formula & symmetry & case & method & result \\
\hline
Ga2TeS & P6_3mc & +2.4% biaxial strain parallel to (0001), zero out-of-plane strain & HSE06+D3 & calculated band gap 1.4 eV \\
Sc4Pd3Ga16 & P4/mmm & - & DFT (r2SCAN) & volume 17 Å³/atom \\